Compound; Symmetry; Method; Result
Mo-Ir-Al compound MoIrAl; Imma; GGA-PBEsol; "volume of the unit cell (Z = 4) 174.0 Å³; volume per atom 14.50 Å³"
InSc4SeS2; P2/m; PET-OMAD-S (machine-learned potential); "volume of the conventional unit cell 154.5 Å³; number of formula units Z 1"
Sr2SnAs2 (strontium tin arsenide); P4/mbm; r2SCAN+rVV10; cell volume V (10 atoms) 274.3 Å³
In4Sb2AsP; P-42m; GGA-PBE; "cell volume V (8 atoms) 254.4 Å³; volume per atom 31.80 Å³"
Ba2RuMgN (barium ruthenium magnesium nitride); P4/mmm; HSE06; unit-cell volume (Z = 1) 130.8 Å³
LiPa3O8 (lithium protactinium oxide); C2; r²SCAN; unit-cell volume (Z = 2) 309.6 Å³
SrSiAs; R3; GGA-PBEsol; "volume of the unit cell (hexagonal axes, Z = 12) 904.5 Å³; volume per atom 25.12 Å³"
Al-In-Ga compound Al2InGa; P4/mmm; r²SCAN; "unit-cell volume 75.57 Å³; number of formula units Z 1; volume per atom 18.89 Å³"